Task: estimate the r²SCAN+U result for K2CrOF5 (Cmcm).
Answer: K_0 23 GPa

Q: What does r2SCAN give for ReN (Pm3̄m)?
A: The K_0 is 397 GPa.

Task: estimate the r2SCAN result for Ba₃SrTa₂O₉ (P3̄m1).
Answer: K_0 109 GPa

Q: What does EAM (force field) give for TiPdPb (F4̄3m)?
A: The K_0 is 92 GPa.